Simulation summary

hexagonal As$_{4}$AtNaO$_{6}$ (P6/mmm, hexagonal); r²SCAN+rVV10; calculated least direct gap 3.25 eV; calculated band gap with spin-orbit coupling 2.50 eV; calculated least direct gap with spin-orbit coupling 2.99 eV
triclinic C$_{13}$H$_{6}$F$_{5}$N (P-1, triclinic); HSE06; calculated least direct gap 3.14 eV; calculated band gap with spin-orbit coupling 3.10 eV
orthorhombic LiSbSr (Pnma, orthorhombic); HSE06; calculated least direct gap 1.21 eV
orthorhombic CuF$_{6}$FrNi (Imma, orthorhombic); HSE06; calculated least direct gap 0.93 eV
monoclinic AuCaScTe$_{3}$ (P2$_{1}$/m, monoclinic); HSE06; calculated least direct gap 0.63 eV; calculated band gap with spin-orbit coupling 0.41 eV; calculated least direct gap with spin-orbit coupling 0.51 eV
triclinic FeMn$_{2}$MoO$_{6}$ (P1, triclinic); r²SCAN+U; calculated least direct gap 0.89 eV
V2CoRhGe2 (Pm); HSE06; calculated least direct gap 1.31 eV; calculated band gap with spin-orbit coupling 1.29 eV
trigonal F$_{6}$LiMnSc (P-31c, trigonal); HSE06; calculated least direct gap 6.45 eV
orthorhombic MnO$_{5}$Sr$_{2}$Ti (Ima2, orthorhombic); HSE06; calculated least direct gap 1.98 eV
monoclinic CaKO$_{4}$V (Cc, monoclinic); HSE06; calculated least direct gap 5.68 eV; density 2.27 g/cm³; energy above competing phases 51 meV/atom
β-NaFeO2-type CdGeN$_{2}$; r²SCAN; calculated least direct gap 1.46 eV
NaNdTi2O6 (Pmc21); HSE06 (remark: 4f levels left out); calculated least direct gap 4.33 eV; calculated band gap with spin-orbit coupling 4.23 eV
CeAcN2I (P21/m); HSE06; calculated least direct gap 2.76 eV; calculated band gap with spin-orbit coupling 2.57 eV; calculated least direct gap with spin-orbit coupling 2.70 eV
hexagonal BaO$_{4}$Sn$_{3}$ (P-62c, hexagonal); HSE06; calculated least direct gap 2.57 eV; calculated band gap with spin-orbit coupling 2.56 eV
Cu2Fe2Ge4O13 (P21/m); HSE06; calculated least direct gap 3.74 eV
inverse spinel CuGa$_{2}$O$_{4}$ (Imma, orthorhombic); HSE06; calculated least direct gap 3.19 eV; density 6.20 g/cm³; energy above competing phases 11 meV/atom; vs observed: CuGa2O4 (spinel, Fd-3m): density = 6.17 g/cm³ (X-ray density)